DFT results

With r2SCAN+rVV10, we obtain for MnSnS2 [Pmn21] a cell volume (72 atoms) of 1639 Å³ and a volume per atom of 22.76 Å³.
Calculations on Ba2Ag2Sn [C2/c] with PET-MAD-S 1.6 (machine-learned potential) yield a cell volume V of 618.6 Å³, a number of atoms in the cell of 20 and a volume per atom of 30.93 Å³.
Calculations on 4H-PbI₂ with r2SCAN+rVV10 yield a unit cell volume of 254.6 Å³ and a number of atoms in the cell of 6.
With SevenNet-0 (machine-learned potential), we obtain for CrFeCoSi [F-43m] a unit cell volume of 180.4 Å³ and a number of atoms in the cell of 16.
With r2SCAN0, we obtain for tetragonal TaSnGaO₆ [P4₂nm, no. 102] a volume of the conventional unit cell of 198.2 Å³, a number of atoms in the cell of 18 and a volume per atom of 11.01 Å³.
With DFT-r2SCAN, we obtain for Sc3Zn2In [P4/mmm] a unit-cell volume of 118.3 Å³ and a number of formula units Z of 1.
With DFT-r2SCAN, we obtain for tetragonal PdNiLa₄ [P4/mcc, no. 124] a unit-cell volume of 338.3 Å³, a number of formula units Z of 2 and a volume per atom of 28.19 Å³.
Calculations on rhombohedral In₄AuBiSe₈ [R3m, no. 160] with r2SCAN+rVV10 yield a volume of the unit cell (hexagonal axes) of 1131 Å³ and a number of formula units Z of 3.
With DFT-r2SCAN, we obtain for orthorhombic Au₁₀LaBa [Pmmm, no. 47] a volume of the conventional unit cell of 259.9 Å³, a number of formula units Z of 1 and a volume per atom of 21.66 Å³.
Calculations on Rb2Ni3Se4 [Fmmm] with r2SCAN+rVV10 yield a volume of the unit cell (36 atoms) of 863.3 Å³.
With DFT-PBEsol, we obtain for omeiite (OsAs₂) a conventional cell volume (Z = 2) of 100.8 Å³ and a volume per atom of 16.81 Å³.
Calculations on elpasolite Cs2NaYBr6 [Fm-3m] with WC yield a unit cell volume of 1423 Å³, a number of formula units Z of 4 and a volume per atom of 35.56 Å³.
With PET-OMat-S (machine-learned potential), we obtain for rhombohedral GaZnNi₂Sc₄ [R-3m, no. 166] a volume of the unit cell (hexagonal axes, 24 atoms) of 416.4 Å³.
Calculations on monoclinic Ni₃Li₂F₁₂ [P2, no. 3] with DFT-r2SCAN yield a unit cell volume (Z = 1) of 178.7 Å³ and a volume per atom of 10.51 Å³.
Calculations on VIr [Pm-3m] with LAK yield a unit cell volume (2 atoms) of 29.08 Å³.
Calculations on orthorhombic LiO₂Cl [Cmcm, no. 63] with DFT (LDA) (remark: doubtful: it relaxed to a cell whose proportions differ from the given one's by over 8%) yield a volume of the unit cell of 191.5 Å³ and a number of formula units Z of 4.
With DFT-r2SCAN, we obtain for orthorhombic Zn₁₀Cu₂Zr [Fmmm, no. 69] a volume of the unit cell of 734.8 Å³ and a number of atoms in the cell of 52.
Calculations on tetragonal ordered Ti₁.₅Hf₀.₅Cu [P4/mmm, no. 123] with DFT-r2SCAN yield a volume of the conventional unit cell (6 atoms) of 96.74 Å³ and a volume per atom of 16.12 Å³.
Calculations on trigonal IrBaGeO₆ [P312, no. 149] with TM yield a volume of the conventional unit cell of 132.2 Å³ and a number of atoms in the cell of 9.
Calculations on LiAgSiTe3 [Cc] with r2SCAN+rVV10 yield a unit-cell volume of 704.4 Å³ and a number of atoms in the cell of 24.
Calculations on BaCaMgAs2 [Cmc21] with r2SCAN+rVV10 yield a volume of the unit cell of 558.0 Å³, a number of atoms in the cell of 20 and a volume per atom of 27.90 Å³.
Calculations on hexagonal Ca₂SSe [P-6m2, no. 187] with PBE+SOC yield a cell volume V of 121.4 Å³ and a number of formula units Z of 1.
With DFT-r2SCAN, we obtain for monoclinic Lu₄Na₄Se₅S₃ [Cm, no. 8] a conventional cell volume of 750.9 Å³ and a number of formula units Z of 2.
With r2SCAN+D3, we obtain for orthorhombic Pb₃B₃O₁₀N [Pnma, no. 62] a volume of the conventional unit cell (68 atoms) of 907.1 Å³.